Computed values

| Compound | Symmetry | Case | Theory | Remark | Result |
|---|---|---|---|---|---|
| LiScPaS$_4$ | #74 | - | r2SCAN meta-GGA | - | sizes of spin moments (with spin-orbit coupling, Pa) 0.80 μB; net spin moment (with spin-orbit coupling) 0.92 μB per formula unit |
| AuIrSe2 | R-3m | holes | r²SCAN+SOC | The undoped crystal's own electrons and holes change the coefficient by 10 μV/K or more up to 10¹⁸ per cm³ at 600 K and up to 10¹⁹ at 900 K, and the second set's often at heavier doping and lower temperature too. Those values, of which some even have their sign reversed, hang on the gap, and on giving electrons and holes the same relaxation time. r2SCAN usually makes a gap too narrow. HSE06 gives these bands a gap of 1.40 eV | highest power factor over relaxation time (300 K) 16 ×10¹⁰ W/(m K² s); highest power factor over relaxation time (600 K) 32 ×10¹⁰ W/(m K² s); highest power factor over relaxation time (900 K) 49 ×10¹⁰ W/(m K² s) |
| LaPuNI$_2$Br | #12 | - | HSE06 hybrid DFT | - | computed band gap 2.02 eV |
| Ti3CuC2 | P63/mmc | - | r2SCAN meta-GGA | the magnetic order is undecided | net magnetic moment 0.10 μB/atom |
| CaIn2F8 | C2/m | - | r2SCAN meta-GGA | - | rms displacement along one axis at 298 K (Ca) 0.100 Å; rms displacement along one axis at 298 K (In) 0.089 Å; rms displacement along one axis at 298 K (F) 0.134 Å |
| Nb$_2$IrS$_6$ | #12 | - | r²SCAN+rVV10 | - | width of hyperbolic range 0.48 eV; mean interband ε2 from 800 to 2500 nm 2.7 |
| RbIO$_2$F$_2$ (rubidium difluoroiodate) | #29 | V$_{\mathrm{F}}^{×}$ defect (3-fold site), 24-atom supercell, elemental reference states | DFT-LDA | doubtful: it includes the strain energy of another functional's geometry | formation energy 3.90 eV |
| BaLa4In5 | P4/mmm | - | r2SCAN meta-GGA | - | absorption of a small sphere in water (400 to 700 nm) 21 μm²/μm³; absorption of a small sphere in water (700 to 1350 nm) 4.5 μm²/μm³ |
| LaCu$_2$ (0001) (P6/mmm) on a titanium monosilicide (001) (Pnma) substrate | - | - | r²SCAN+rVV10 | - | work of separation 2.91 J/m²; shortest distance across 2.24 Å; contact potential 0.344 eV |
| Pd$_5$ZnIn$_4$ | #123 | - | r2SCAN meta-GGA | - | states at the Fermi level 0.33 per eV per atom |
| Cd$_2$Ru(CN)$_6$ (cadmium hexacyanoruthenate(II)) | #162 | - | r2SCAN meta-GGA | - | mean on site force constant (Cd) 101 N/m; mean on site force constant (Ru) 574 N/m; mean on site force constant (C) 689 N/m; mean on site force constant (N) 602 N/m |
| Cs$_3$LiZnGaSb$_3$ | #174 | - | r²SCAN+rVV10 | - | formation energy -0.57 eV/atom |
| NaSb | P21/c | holes | r²SCAN+SOC | The undoped crystal's own electrons and holes change the coefficient by 10 μV/K or more up to 10¹⁸ per cm³ at 600 K and up to 10¹⁹ at 900 K, and the second set's often at heavier doping and lower temperature too. Those values, of which some even have their sign reversed, hang on the gap, and on giving electrons and holes the same relaxation time. r2SCAN usually makes a gap too narrow. HSE06 gives these bands a gap of 0.89 eV | highest power factor over relaxation time (300 K) 13 ×10¹⁰ W/(m K² s); highest power factor over relaxation time (600 K) 24 ×10¹⁰ W/(m K² s); highest power factor over relaxation time (900 K) 28 ×10¹⁰ W/(m K² s) |
| GdYP$_2$ | #166 | - | r2SCAN meta-GGA | - | volume 23.3 Å³/atom |
| CsKSnS3 | C2/m | - | r²SCAN+rVV10 | - | quadrupole coupling size (K) 1.19 MHz; highest NQR line (K) 0.621 MHz; field gradient Vzz (Sn) -14.5 ×10²¹ V/m²; field gradient's asymmetry (Sn) 0.93 |
| Sc$_6$C$_2$NS$_3$ | #12 | - | r2SCAN meta-GGA | metallic, and in good metals electrons carry most of the heat | bulk over shear modulus 1.36; longitudinal sound speed 8.54 km/s; transverse sound speed 5.21 km/s; mean sound speed 5.75 km/s; Debye temperature 696 K; minimum lattice thermal conductivity 1.7 W/(m K) |
| ZnAgAsO4 | Cmcm | - | GGA-PBEsol | without LO-TO splitting | highest zone-center phonon frequency 815 cm-1 |
| KNaAg$_2$I$_4$ | #23 | - | HSE06 hybrid DFT | - | computed least direct gap 3.45 eV; computed band gap with spin-orbit coupling 2.49 eV; computed least direct gap with spin-orbit coupling 3.38 eV |
| Mg2Al2Se5 | P-3m1 | - | r²SCAN+rVV10 | - | formation energy -1.21 eV/atom |
| NbW | #221 | - | AM05 | - | density of states within about 0.2 eV of the Fermi level 0.592 states/eV per atom; mean Fermi velocity 8.165 10⁵ m/s; Drude plasma energy (mean over directions) 8.372 eV; resistivity times mean free path, ρλ (mean over directions) 6.646 10⁻¹⁶ Ω m²; energy relative to the Cmmm structure 9.57 meV/atom |
| CdBe$_2$Se$_3$ | #43 | - | r2SCAN meta-GGA | - | energy above hull 52 meV/atom; cohesive energy 3.54 eV/atom; density 4.96 g/cm³ |
| ScGa3N4 | Cm | Ga vacancy, site 2a at 0.5 0 0.49 | r²SCAN with HSE06 band edges | further charges may be stable | unpaired electrons (charge +3) 0.00; unpaired electrons (charge +2) 1; unpaired electrons (charge +1) 0.00; unpaired electrons (charge -1) 2; unpaired electrons (charge -2) 1; unpaired electrons (charge -3) 0.00 |
| LaAuZn$_3$ | #63 | - | r2SCAN meta-GGA | - | field gradient Vzz (La) 3.90 ×10²¹ V/m²; field gradient's asymmetry (La) 0.93; quadrupole coupling size (La) 19.4 MHz; highest NQR line (La) 3.77 MHz |
| LiSr$_2$LaSe$_4$ | #10 | - | HSE06 hybrid DFT | - | lowest optical phonon at the zone centre (negative if imaginary) -67.28 cm⁻¹ |
| Sc4CoNi2Au | R-3m | - | r2SCAN meta-GGA | - | mean spins with what they induce (Co) 0.89 μB |
| Cd$_3$ZnTe$_4$ | #215 | Te$_{\mathrm{Zn}}$ defect | DD-RSH-CAM | - | transition level above valence band (+2/+1) 0.36 eV; transition level below conduction band (+2/+1) 1.76 eV; transition level above valence band (+1/0) 0.59 eV; transition level below conduction band (+1/0) 1.53 eV; transition level above valence band (0/-1) 1.60 eV; transition level below conduction band (0/-1) 0.52 eV |
| amorphous Sc2O3 | - | Br on O's site, mean over sites | HSE06 hybrid DFT | this method missed its lab check; a learned potential made the glass; only 1 of 5 sites gave a value | vertical level above valence band (charge +1 to 0) 5.43 eV; vertical level below conduction band (charge +1 to 0) 0.24 eV |
| Be$_2$TeSe | #122 | As$_{\mathrm{Se}}$ defect, Δμ at the growth limit of lowest defect ΔH$_f$ | r²SCAN with HSE06 band edges | - | formation energy with Fermi level at valence band top (charge +1) 1.25 eV; formation energy with Fermi level at valence band top (charge 0) 0.85 eV; formation energy with Fermi level at valence band top (charge -1) 1.57 eV |
| C$_{24}$H$_{22}$Na$_2$O$_{12}$P$_4$ | #2 | - | r²SCAN+rVV10 | - | elastic constant (C24) -1.1 GPa; elastic constant (C25) -2.9 GPa; elastic constant (C26) -4.2 GPa; elastic constant (C34) -17.4 GPa; elastic constant (C35) -15.3 GPa; elastic constant (C36) 7.6 GPa |
| TiTaN | #129 | spin-orbit: if heavy | the Boltzmann equation for a metal (r²SCAN, scaled by Ziman's formula, with PBEsol's spin-orbit correction) | - | phonon-limited resistivity at 77 K by Ziman's formula in r2SCAN, with any correction for spin-orbit coupling 4.77 μΩ cm |
| WMo2Se6 | Cmcm | neutral Se vacancy, Se-rich | r2SCAN meta-GGA | - | formation energy 2.94 eV |
| InAl4Sb5 | Imm2 | In vacancy, in the growth that favours it most | r²SCAN+rVV10 with HSE06 band edges | further charges may be stable | formation energy with Fermi level at valence band top (charge +1) 2.29 eV; formation energy with Fermi level at valence band top (charge -2) 3.31 eV; formation energy with Fermi level at valence band top (charge -3) 4.27 eV |